Formula	Symmetry	Functional	Result
trigonal SiO2(10-10) with a rhombohedral Sr3V2O8(01-12) overlayer, lattice match 2	-	r²SCAN+rVV10 with HSE06 band edges	valence band offset (Sr3V2O8 relative to SiO2) 1.34 eV; conduction band offset (Sr3V2O8 relative to SiO2) -1.30 eV
CaNiC2	No. 38	r²SCAN	L* 70; CIELAB red-green coordinate a* -2; b* coordinate in CIELAB colour space 7; C*_ab 7